DFT results

At the r2SCAN+rVV10 level, Zr4PtCu (I422) shows a cell volume (12 atoms) of 233.9 Å³.
At the GGA-PBEsol level, CuO (P42/mmc) shows a cell volume (Z = 2) of 42.65 Å³ and a volume per atom of 10.66 Å³.
According to HSE06, BiGaO3 (Pmc21) has a cell volume of 129.2 Å³ and a number of formula units Z of 2.
At the LDA level, TiTaCSe2 (P3m1) shows a cell volume of 80.20 Å³, a number of formula units Z of 1 and a volume per atom of 16.04 Å³.